{"compound": "hexagonal SiC", "space_group": "P6̄m2", "method": "LDA", "unit cell volume [Å³]": 42.52, "number of formula units Z": 2}
{"compound": "MgSc2Hf", "space_group": "Cmmm", "method": "HISS+SOC", "unit cell volume (Z = 2) [Å³]": 189.9}
{"compound": "cubic YBi₃Cl₁₂", "space_group": "Im3̄m", "method": "LDA", "unit cell volume [Å³]": 1200, "number of formula units Z": 2}
{"compound": "tetragonal BaAl₂SnO₆", "space_group": "I4̄2m", "method": "rigid-ion Morse (force field)", "unit cell volume [Å³]": 218.8, "number of atoms in the cell": 20}